Computed values

| Crystal | Symmetry | System | Method | Remark | Result |
|---|---|---|---|---|---|
| Ba2HgS3 | Pnma | - | r²SCAN+rVV10 with the gap of HSE06, with independent particles | - | highest principal long-wave refractive index 2.42; energy of the single oscillator that stands for its dispersion 5.4 eV |
| ScPdSi | - | (11-20)-oriented slab, approximately 11 Å thick, indexed in the ordered unit cell, with Au on the outermost Pd sites | vdW-DF3-opt1 | - | work function 4.6 eV |
| MgV2O4 | P-1 | - | HSE06 | - | calculated least direct gap 2.81 eV |
| TiSnO4 | Cmmm | - | r²SCAN shifted to the HSE06 gap | - | refractive index at long wavelengths 2.16; electronic permittivity 4.67; refractive index at 589 nm 2.23; birefringence at long wavelengths 0.192; birefringence at 589 nm 0.209; Abbe number 23 |
| NaIn2I3 | Immm | - | r²SCAN | - | static permittivity 20 |
| NaBi2Sb3O11 | Pn-3 | - | r²SCAN | - | energy above hull 0.0 meV/atom; cohesive energy 4.22 eV/atom; density 7.55 g/cm³; formation energy with spin-orbit coupling -1.540 eV/atom |
| ordered Ga0.5Al0.5Sb | P-4m2 | - | r²SCAN | - | electronic permittivity by r2SCAN 12.37 |
| Y2Ni2Al | C2/c | - | r²SCAN | - | mean Bader charge (Y) 1.51 e; mean Bader charge (Ni) -1.66 e; mean Bader charge (Al) 0.29 e |
| C6H5NO4S | P21/c | - | r²SCAN + SOC | - | valence spin splitting 0.00 meV; valence spin splitting coefficient α 0.00 eV Å; conduction spin splitting 0.00 meV; conduction spin splitting coefficient α 0.00 eV Å |
| Ti6FeRh | I4/mmm | - | r²SCAN | - | colour CIELAB (L*) 80; colour CIELAB (a*) 1; colour CIELAB (b*) 4; colour CIELAB (C*) 4 |
| Dy2O3 | P-3m1 | N on O's site, site 1a at 0 0 0 | r²SCAN with HSE06 band edges | - | zero phonon line (electron capture at charge 0) 3.65 eV |
| CeClF2 | Cmcm | - | r²SCAN+U | - | density 4.85 g/cm³ |
| KAgZnS2 | P2/c | - | PBEsol | doubtful: it relaxed to a cell whose proportions differ from the given one's by over 8% | hole mass (harmonic mean over directions) 0.530 m_e; shear modulus (Hill average) 5.25 GPa; Young's modulus (Hill average) 14.66 GPa; Poisson's ratio (Hill average) 0.395; longitudinal speed of sound in a polycrystal 2.789 km/s |
| rhombohedral Ba2NF(0001)/hexagonal MoSe2(0001) stack, coincidence cell 2 | - | - | r²SCAN+rVV10 | - | work of separation 0.378 J/m²; shortest distance across 2.81 Å; interface dipole -1.18 eV |
| ordered CaGa0.25Al0.75 | Pmm2 | - | r²SCAN | - | reflectance (450 nm) 54 %; reflectance (550 nm) 56 %; reflectance (633 nm) 62 %; reflectance (650 nm) 63 % |
| Mg2Ir2Si | C2/c | - | r²SCAN | - | electrons per atom (filled shells, Ir 5d) 8.4; band centre from the Fermi level (filled shells, Ir 5d) -2.98 eV; electrons per atom (filled shells, Si 3p) 3.0; band centre from the Fermi level (filled shells, Si 3p) -4.47 eV |
| o-Ni4B3 | - | evaluated at temperature T = 600 K | r²SCAN | - | frequency below which heat is carried (50%) 84 cm-1; frequency below which heat is carried (90%) 198 cm-1 |
| BiCuO(AsO4) | P-1 | - | r²SCAN | - | energy above hull 35 meV/atom; cohesive energy 4.14 eV/atom; density 6.45 g/cm³; formation energy with spin-orbit coupling -1.173 eV/atom |
| 1L-MoTe2/Tl(0001) interface | - | - | r²SCAN+rVV10 | - | unrelaxed work of separation 0.499 J/m²; spacing 3.15 Å; work function of the contact 3.59 eV; change of vacuum level on adding the sheet 0.518 eV |
| Y5MgRh6 | Immm | - | r²SCAN | - | electrons per atom (filled shells, Y 4d) 2.0; band centre from the Fermi level (filled shells, Y 4d) -2.55 eV; electrons per atom (filled shells, Rh 4d) 8.5; band centre from the Fermi level (filled shells, Rh 4d) -2.38 eV |
| ordered In0.2Al0.8Sb | I-4 | - | HSE06 | - | calculated smallest direct gap 1.802 eV |
| ZnIn2GeAs4 | I-42m | (103) surface | r²SCAN+rVV10 | - | surface energy 0.8 J/m² |
| BaY2O4 | Pnma | K on Ba's site | r²SCAN with HSE06 band edges | - | transition level above valence band (0/-1) 0.75 eV; transition level below conduction band (0/-1) 4.09 eV |
| ordered GeSe1.5S0.5 | Cm | - | r²SCAN+rVV10 | - | electrons per atom (filled shells, Ge 4s) 1.3; band centre from the valence band top (filled shells, Ge 4s) -9.32 eV; electrons per atom (filled shells, Ge 4p) 2.2; electrons per atom (filled shells, Se 4p) 4.4; band centre from the valence band top (filled shells, Se 4p) -2.05 eV; electrons per atom (filled shells, S 3p) 4.5 |
| ordered AgIn0.5Al0.5Te2 | I-4 | - | r²SCAN + SOC | The undoped crystal's own electrons and holes change the coefficient by 10 μV/K or more up to 10¹⁸ per cm³ at 900 K, and the second set's often at heavier doping and lower temperature too. Those values hang on the gap, and on giving electrons and holes the same relaxation time. r2SCAN usually makes a gap too narrow. HSE06 gives these bands a gap of 1.32 eV | undoped conductivity over relaxation time (a, 600 K) 0.00031 ×10¹⁸ per Ω m s; undoped conductivity over relaxation time (a, 900 K) 0.013 ×10¹⁸ per Ω m s; undoped conductivity over relaxation time (c, 600 K) 0.00031 ×10¹⁸ per Ω m s; undoped conductivity over relaxation time (c, 900 K) 0.012 ×10¹⁸ per Ω m s |
| Fm-3m PtSn2(110) on I-42m Cu2CdGeTe4(001) | - | - | r²SCAN+rVV10 | - | shortest distance across 2.53 Å; interface dipole -0.17 eV |
| SrMg2In3 | P63/mmc | - | r²SCAN | - | absorption of a small sphere in water (400 to 700 nm) 12 μm²/μm³; absorption of a small sphere in water (700 to 1350 nm) 2.5 μm²/μm³ |
| BaYbZn2Sn2 | P-3m1 | - | r²SCAN | - | electrons per atom (filled shells, Zn 3d) 10; band centre from the Fermi level (filled shells, Zn 3d) -7.73 eV; electrons per atom (filled shells, Sn 5s) 1.5; band centre from the Fermi level (filled shells, Sn 5s) -7.52 eV; electrons per atom (filled shells, Sn 5p) 3.7; band centre from the Fermi level (filled shells, Sn 5p) -2.25 eV |
| CaMg2WN4 | Pmn2_1 | - | r²SCAN | signs depend on the cell's orientation | Pockels coefficient (r13) -1.14 pm/V; Pockels coefficient (r51) -0.90 pm/V; Pockels coefficient (r33) 0.63 pm/V; Pockels coefficient (r42) -0.54 pm/V; Pockels coefficient (r23) -0.51 pm/V |
| BaMgGaSn2 | I-4m2 | 119Sn Mössbauer spectrum | r²SCAN | - | isomer shift against CaSnO3 or SnO2 (Sn) 2.15 mm/s; quadrupole splitting (Sn) 1.74 mm/s; field gradient Vzz (Sn) -20.8 ×10²¹ V/m²; field gradient's asymmetry (Sn) 0.28 |
| CuGeAsS | R3m | electrons | r²SCAN + SOC | The undoped crystal's own electrons and holes change the coefficient by 10 μV/K or more up to 10¹⁹ per cm³ at 300 K, up to 10²⁰ at 600 K and up to 10²⁰ at 900 K, and the second set's often at heavier doping and lower temperature too. Those values hang on the overlap, and on giving electrons and holes the same relaxation time. r2SCAN can close a real gap. HSE06 gives these bands a gap of 0.40 eV | Seebeck coefficient at 600 K (doping 1e+18 per cm³) -77 μV/K; Seebeck coefficient at 600 K (doping 1e+19 per cm³) -84 μV/K; Seebeck coefficient at 600 K (doping 1e+20 per cm³) -116 μV/K; Seebeck coefficient at 600 K (doping 1e+21 per cm³) -56 μV/K |
| Ni5B2 | C2/c | - | r²SCAN | - | width of hyperbolic range 0.00 eV; mean interband ε2 from 800 to 2500 nm 52 |